Calculated properties

1. hexagonal Na$_{3}$Sb in P6$_{3}$/mmc: r2SCAN and r2SCAN+rVV10 static permittivity 12
2. LaIn$_{3}$ in Pm$\bar{3}$m: r²SCAN longitudinal speed of sound 3.57 km/s, transverse speed of sound 1.99 km/s, Debye temperature 220 K [measured: Debye temperature = 168.5 K (calorimetric, from lattice specific heat above 20 K)]
3. CrNiIr2 in Pmmm: r²SCAN net moment 0.2 μB per atom
4. Tl3InSn3S8 in R-3m: r2SCAN+rVV10 mean interband ε2 from 800 to 2500 nm 2.5